DFT results

## tetragonal PtLi₈ (I4/mmm)
PBEsol results
unit cell volume (Z = 2): 299.1 Å³
volume per atom: 16.61 Å³

## monoclinic Ti₂NiCu (P2₁/m)
EAM (force field) results
unit cell volume (8 atoms): 116.4 Å³
volume per atom: 14.55 Å³